{"compound": "HgMgSi2N4", "space_group": "I-4", "method": "r²SCAN", "cell volume [Å³]": 181.8, "number of formula units Z": 2}
{"compound": "Zr5CaBa4O15", "space_group": "Cmmm", "method": "rigid-ion Morse (force field)", "cell volume [Å³]": 731.2, "number of formula units Z": 2, "volume per atom [Å³]": 14.62}
{"compound": "AuCuAg5", "space_group": "P2/m", "method": "EAM (force field)", "cell volume [Å³]": 229.3, "number of formula units Z": 2}
{"compound": "GeCu2O4", "space_group": "C2/c", "method": "HSE", "cell volume [Å³]": 306.5, "number of formula units Z": 4}